According to rVV10, Bi3AsS3Te3 (space group Pm) has a volume of the unit cell of 299.9 Å³ and a number of formula units Z of 1. According to N12, Cs4Ag2TaNbSe8 (space group F222) has a unit cell volume of 2305 Å³, a number of formula units Z of 4 and a volume per atom of 36.01 Å³. At the DFT-r2SCAN level, cubic perovskite SrHfO3 shows a unit cell volume (5 atoms) of 69.30 Å³. At the DFT-r2SCAN level, Ti2WGe2Si4 (space group C222) shows a cell volume V (Z = 2) of 257.1 Å³. According to DFT-HSE06, AgAu2TeSe3Cl (space group Cm) has a unit cell volume (Z = 2) of 462.5 Å³. According to DFT-r2SCAN, BaTi2Se5 (barium titanium selenide) (space group P2_1/m) has a volume of the conventional unit cell of 822.4 Å³, a number of atoms in the cell of 32 and a volume per atom of 25.70 Å³. At the DFT-PBE level, VMn4Si2 (vanadium manganese silicide) (space group P4_2nm) shows a unit cell volume (Z = 2) of 168.1 Å³. At the DFT-PBEsol level, Bi6WO12 (bismuth tungsten oxide) (space group R-3) shows a conventional cell volume (hexagonal axes) of 857.6 Å³ and a number of atoms in the cell of 57.